{"formula": "BaGaAlS4", "sg": "P4/nbm, tetragonal", "xc": "r²SCAN+rVV10", "E above hull [meV/atom]": 12, "E_coh per atom [eV per atom]": 4.61, "theoretical density [g/cm^3]": 3.38}
{"formula": "zirconium molybdate (ZrMo2O8)", "sg": "C2/m, monoclinic", "case": "antisite molybdenum on the zirconium sublattice (Mo_Zr)", "xc": "DFT-HSE06", "E(2+/+) - E_VBM [eV]": 2.43, "E_CBM - E(2+/+) [eV]": 2.00, "E(+/0) - E_VBM [eV]": 2.92, "donor ionization energy (+/0) [eV]": 1.51, "acceptor ionization energy (0/−) [eV]": 3.35, "E_CBM - E(0/−) [eV]": 1.08}
{"formula": "Nb2Ir2GaSb", "sg": "I-42d, tetragonal", "case": "at 300 kelvin", "xc": "DFT-r2SCAN", "phonon frequency below which 50% of the heat is carried [1/cm]": 66, "phonon frequency below which 90% of the heat is carried [1/cm]": 144}
{"formula": "Rb2ZrAs2S6", "sg": "P-3", "case": "at 300 K", "xc": "r²SCAN+rVV10", "lattice thermal conductivity along the a axis [W m⁻¹ K⁻¹]": 1.3, "κ_L,b [W m⁻¹ K⁻¹]": 1.3, "c-axis phonon thermal conductivity k_ph [W m⁻¹ K⁻¹]": 0.70}
{"formula": "Tl6Se3I", "sg": "P2_1/m, monoclinic", "xc": "r²SCAN+rVV10", "ratio of the two largest principal plasma energies (smaller/larger)": 0.45, "solar absorption efficiency of a flat surface [%]": 67, "light transmittance τ_v of a layer of thickness 200 nm under daylight illumination [%]": 1, "−Re(ε)/Im(ε) at a wavelength of 555 nm": 0.00, "reflectance R at λ = 555 nm [%]": 34, "absolute reflectance anisotropy between polarizations at 555 nm [points]": 7}
{"formula": "ZnCoON", "sg": "P4/nmm, tetragonal", "xc": "DFT-r2SCAN", "EFG tensor eigenvalue V_zz for N [×10²¹ V/m²]": -1.02, "asymmetry parameter of the electric field gradient at N": 0.53, "magnitude of the N quadrupole coupling constant [MHz]": 0.505, "maximum nitrogen nuclear quadrupole resonance (NQR) frequency [MHz]": 0.446}
{"formula": "C4H2N4S4", "sg": "C2/c", "xc": "r²SCAN+rVV10", "average electron effective mass [m_0]": 4.80}
{"formula": "AgCrGeS3", "sg": "Cmcm", "xc": "DFT-r2SCAN", "elastic constant C11 [GPa]": 113, "elastic constant C12 [GPa]": 30.7, "elastic constant C13 [GPa]": 29.2, "elastic constant C22 [GPa]": 57.8, "elastic constant C23 [GPa]": 58.0, "elastic constant C33 [GPa]": 157}
{"formula": "Li4Ca2MgSi2N6", "sg": "C2/m, monoclinic", "case": "lanthanum-on-calcium substitution (La_Ca), under the most favorable growth conditions for the defect", "xc": "r²SCAN with HSE06 band edges", "remark": "further charges may be stable", "formation energy in the +1 charge state with the Fermi level at the valence band maximum [eV]": -1.53}
{"formula": "MgAg6Ga", "sg": "P4/mmm, tetragonal", "xc": "DFT-r2SCAN", "elastic constant C11 [GPa]": 141, "elastic constant C12 [GPa]": 51.4, "elastic constant C13 [GPa]": 87.4, "elastic constant C33 [GPa]": 112, "elastic constant C44 [GPa]": 47.1, "elastic constant C66 [GPa]": 11.1}
{"formula": "NaAcCoO4", "sg": "P2_1/m, monoclinic", "xc": "r²SCAN+U", "V/N [A^3/atom]": 18}
{"formula": "Sr2ZnPBi", "sg": "P21/m", "xc": "DFT-r2SCAN", "average electron effective mass [m_0]": 0.53}
{"formula": "Ca5PdAu2", "sg": "Pbam", "xc": "DFT-r2SCAN", "occupation n_4d per Pd atom": 9.7, "occupied Pd 4d band centre relative to E_F [eV]": -3.20, "occupation n_5d per Au atom": 9.9, "occupied Au 5d band centre relative to E_F [eV]": -4.74}
{"formula": "KH2SI", "sg": "Pmma, orthorhombic", "xc": "r²SCAN+rVV10", "V/N [A^3/atom]": 29}
{"formula": "Hf2Co6B", "case": "(111)-oriented film, film thickness ~9 Å, plane indexed on the ordered lattice, Ni replacing the outermost Co atoms", "xc": "DFT-HSE06", "computed energy band gap [eV]": 0.0}
{"formula": "ZnInAlS4", "sg": "I-4, tetragonal", "xc": "DFT-HSE06", "computed minimum direct band gap [eV]": 3.29}